Simulation summary

With GGA-PBEsol, we obtain for PbF2 in Fm-3m (at 5 GPa) a lowest zone-centre optic mode frequency (negative when imaginary) of 142.4 cm⁻¹, a mean coefficient of linear thermal expansion at T = 300 K of 14.95 ppm/°C, an average Grüneisen parameter at 300 K of 1.865, a heat capacity at 300 K under constant pressure of 71.73 J/(mol K) and an absolute entropy at 298.15 K of 102.81 J/(mol K). In the lab, PbF2 (fluorite, Fm-3m) at ambient pressure shows a Grüneisen parameter of 2.08 (thermal expansion data) and a heat capacity of 74.28 J/(mol K) (300 K). In the lab, PbF2 (β, Fm-3m) at ambient pressure shows a linear thermal expansion coefficient of 29 10⁻⁶/K (300 K) and a standard entropy of 114.4 J/(mol K) (298.15 K).

Calculations on perovskite AlTi3C with GGA-PBEsol yield a lowest zone-centre optic mode frequency (negative when imaginary) of 226.4 cm⁻¹, a mean coefficient of linear thermal expansion at T = 300 K of 6.141 ppm/°C, an average Grüneisen parameter at 300 K of 1.243, a heat capacity at 300 K under constant pressure of 103.90 J/(mol K) and an absolute entropy at 298.15 K of 107.90 J/(mol K).